First-principles data

According to r2SCAN meta-GGA, Ag₂Ba₅Bi [I4/mcm] (remark: the magnetic order is undecided) has a magnetic moment of 0.34 μB per formula unit.
According to r2SCAN meta-GGA, Ba₃Se₅Ta [P6₃/mcm] has a total magnetic moment of 0.85 μB/formula unit.
According to r2SCAN meta-GGA, Cu₄MoO₅ [P4/nmm] has a net moment of 0.00 μB/formula unit.
According to r²SCANh, Cu16Zn8Sn7NbS32 [Cm] (remark: the magnetic order is undecided) has a magnetic moment per formula unit of 1.00 μB.
At the r²SCAN+rVV10 level, Bi₃Cl₂NaO₄ [Amm2] shows a total spin moment per formula unit of 0.00 μB.
According to r²SCAN+rVV10, Sr₂RhO₄ (distrontium rhodate) [I4/mmm] has a total magnetic moment of 1.11 μB per formula unit.
At the r²SCAN+rVV10 level, AlCNSi [Pmn2₁] shows a magnetic moment per formula unit of 0.00 μB.
According to r²SCAN+U, Cr₃MgO₉ [Cc] has a total magnetic moment of 0.00 μB per formula unit.
At the DFT (PBEsol) level, Ni₂Pd [P3̄m1] (remark: doubtful) shows a magnetic moment of 1.68 μB/formula unit.
According to r2SCAN meta-GGA, Mn₂O₄S [Pnma] has a M_tot of 0.00 μB per formula unit.
At the r²SCAN+rVV10 level, Al₃AuCs₄Fe₃H₁₈ [R3] shows a total spin moment of 0.00 μB/formula unit.
At the DFT (PBEsol) level, CrMo₂Pt₈W [I4/mmm] (remark: another spin order may be lower) shows a total spin moment of 0.77 μB/formula unit.
According to DFT (PBE), CoNiPd [P3m1] (remark: another spin order may be lower) has a total spin moment of 2.80 μB/formula unit.
According to optB86b-vdW, K2MgF4 [I4/mmm] has a magnetic moment per formula unit of 0.00 μB.
According to HISS, Br₆MnPt [R3̄] has a magnetic moment of 0.00 μB per formula unit.
According to r2SCAN meta-GGA, MnPZr [Pnma] (remark: the magnetic order is undecided) has a net magnetic moment of 2.10 μB/formula unit.
At the r2SCAN meta-GGA level, Mn₂O₈Sr₃ [R3̄m] (remark: other calculations of this phase find no net moment) shows a magnetic moment of 4.00 μB/formula unit.
At the DFT (PBEsol) level, RhTc [R3̄m] shows a magnetic moment per formula unit of 0.00 μB.
At the DFT (PBEsol) level, MnPtO3 [R3c] shows a M_tot of 0.00 μB per formula unit.
According to r2SCAN meta-GGA, F₁₁Ir₂Tl [Ibam] has a total spin moment of 4.00 μB per formula unit.
According to WC, Ag₄MgNi₄ [I4/mmm] (remark: another spin order may be lower) has a total spin moment of 0.91 μB/formula unit.
At the r2SCAN meta-GGA level, CsO₃Pa [Pm3̄m] shows a net magnetic moment of 0.00 μB per formula unit.
According to r2SCAN meta-GGA, F₆GaInMn [P312] has a magnetic moment of 5.00 μB per formula unit.
According to r²SCAN+rVV10, Sb₅TiU₃ [P6₃/mcm] has a total spin moment of 8.18 μB/formula unit.
According to r2SCAN meta-GGA, F₁₁KSrZr₂ [Immm] has a total spin moment of 0.00 μB/formula unit.
At the r2SCAN meta-GGA level, C₉CaN₁₈Na₁₂Sr₂ [P3̄m1] shows a total spin moment of 0.00 μB per formula unit.
At the r2SCAN meta-GGA level, TlCu2(CN)3 [Cm] shows a magnetic moment of 0.00 μB per formula unit.
According to HSE06 hybrid DFT, rock salt manganese(II) selenide (remark: not the ground state) has a magnetic moment of 5.00 μB per formula unit.
According to r2SCAN meta-GGA, Heusler MnRh₂Sn (remark: the magnetic order is undecided) has a total magnetic moment per formula unit of 0.00 Bohr magnetons.
At the r2SCAN meta-GGA level, CdRhSn [P4/nmm] shows a total spin moment of 0.00 μB/formula unit.
According to r2SCAN meta-GGA, VZnAl2 [I4/mmm] has a magnetic moment of 0.00 μB/formula unit.
According to r2SCAN meta-GGA, Co3N [P6322] has a net moment per formula unit of 0.00 μB.